First-principles data

Compound & Space group & Theory & Result \\
\hline
Zr4ON3 & Cmmm, #65 & r²SCAN & mean phonon frequency (Zr) 184 cm-1; mean phonon frequency (O) 341 cm-1; mean phonon frequency (N) 478 cm-1 \\
Mn4RhS8 & C2/m, #12 & r²SCAN & mean phonon frequency 229 cm-1; Debye temperature of the mean phonon frequency 439 K; widest phonon gap 13 cm-1; zero point energy 42.5 meV/atom; isochoric specific heat at 298 K 0.501 J/(g K) \\
DyCo2Si2 & I4/mmm, #139 & r²SCAN & mean phonon frequency (Dy) 114 cm-1; mean phonon frequency (Co) 240 cm-1; mean phonon frequency (Si) 349 cm-1 \\
S phase (MgCuAl2) & - & r²SCAN & mean phonon frequency (Mg) 195 cm-1; mean phonon frequency (Cu) 165 cm-1; mean phonon frequency (Al) 250 cm-1 \\
ordered HfSe1.5S0.5 & Pmn21, #31 & r2SCAN+rVV10 & mean phonon frequency (Hf) 109 cm-1; mean phonon frequency (Se) 158 cm-1; mean phonon frequency (S) 259 cm-1 \\
AgFeO4 & P-1, #2 & r2SCAN+U & mean phonon frequency 343 cm-1; Debye temperature of the mean phonon frequency 658 K; widest phonon gap 570 cm-1; zero point energy 63.7 meV/atom; isochoric specific heat at 298 K 0.514 J/(g K) \\
Al2SbTe4 & P4/nnc, #126 & r2SCAN+rVV10 & mean phonon frequency (Al) 275 cm-1; mean phonon frequency (Sb) 90 cm-1; mean phonon frequency (Te) 99 cm-1 \\
Sb2Te2S & R-3m, #166 & r2SCAN+rVV10 & mean phonon frequency 105 cm-1; Debye temperature of the mean phonon frequency 202 K; widest phonon gap 0 cm-1; zero point energy 19.5 meV/atom; isochoric specific heat at 298 K 0.229 J/(g K) \\
MgIr3Si7 & R-3c & r²SCAN & mean phonon frequency (Mg) 160 cm-1; mean phonon frequency (Ir) 147 cm-1; mean phonon frequency (Si) 310 cm-1 \\
BaAg2SnS4 & I222 & r²SCAN & mean phonon frequency (Ag) 73 cm-1; mean phonon frequency (Ba) 74 cm-1; mean phonon frequency (Sn) 146 cm-1; mean phonon frequency (S) 222 cm-1 \\
SnP2O6 & Cc & r²SCAN & mean phonon frequency (Sn) 112 cm-1; mean phonon frequency (P) 635 cm-1; mean phonon frequency (O) 511 cm-1 \\
Na5Al(PO4)2F2 & P-3, #147 & r²SCAN & mean phonon frequency (Na) 193 cm-1; mean phonon frequency (Al) 433 cm-1; mean phonon frequency (P) 652 cm-1; mean phonon frequency (O) 505 cm-1; mean phonon frequency (F) 309 cm-1 \\
Ba2Zn2SbAsF2 & P4mm, #99 & r²SCAN & mean phonon frequency 139 cm-1; Debye temperature of the mean phonon frequency 267 K; widest phonon gap 0 cm-1; zero point energy 25.9 meV/atom; isochoric specific heat at 298 K 0.298 J/(g K) \\
BiGa2S4 & P4/nnc & r²SCAN & mean phonon frequency (Bi) 75 cm-1; mean phonon frequency (Ga) 180 cm-1; mean phonon frequency (S) 248 cm-1 \\
Tl2B12H12 & Fm-3, #202 & r²SCAN & mean phonon frequency (Tl) 36 cm-1; mean phonon frequency (B) 716 cm-1; mean phonon frequency (H) 1360 cm-1 \\
KCuSe & P63/mmc, #194 & r²SCAN & mean phonon frequency (K) 119 cm-1; mean phonon frequency (Cu) 126 cm-1; mean phonon frequency (Se) 134 cm-1 \\